First-principles data

At the DFT (r2SCAN) level, Rh2UO6 (P-31m, no. 162) (temperature: 300) shows a r2SCAN Boltzmann-transport lattice thermal conductivity anisotropy (highest/lowest direction) at 300 K of 1.08, a proportion of κL due to wave-like phonon tunnelling at 300 K (Boltzmann equation, r2SCAN) of 1 % and a four-phonon scattering fraction for heat-carrying modes at 300 K from the Boltzmann transport equation with r2SCAN of 2 %. At the DFT (r2SCAN) level, orthorhombic iron(II) disulfide shows a r2SCAN Boltzmann-transport lattice thermal conductivity anisotropy (highest/lowest direction) at 300 K of 1.54, a r2SCAN BTE phonon thermal conductivity κph in the direction of poorest heat conduction at 300 K of 48.61 W m-1 K-1, an average phonon linewidth-to-frequency ratio at 300 K from the Boltzmann transport equation with r2SCAN of 0.2 %, a LTC in the direction of easiest heat flow at 300 K from the phonon Boltzmann equation at the r2SCAN level of 75.00 W m-1 K-1, a Λ50 at 300 K (phonon BTE, r2SCAN) of 58.3 nm and a Tr(κL)/3 of the isotopically pure material at 300 K (BTE, r2SCAN functional) of 64.07 W m-1 K-1.